First-principles data

Q: What does DFT (r2SCAN) give for NbRuSn (F-43m)?
A: The net magnetic moment is 0.00 μB per formula unit.

Task: estimate the r2SCAN+rVV10 result for PbPoS3 (R3c).
Answer: net magnetic moment 0.00 μB per formula unit

Task: estimate the DFT-PBE result for RuFe$_{2}$Ni (P4/mmm) (remark: another spin order may be lower).
Answer: net magnetic moment 7.17 μB per formula unit

Q: What does hybrid DFT (HSE06) give for LiNi2O4 (Imma) (remark: the magnetic order is undecided)?
A: The net magnetic moment is 1.00 μB per formula unit.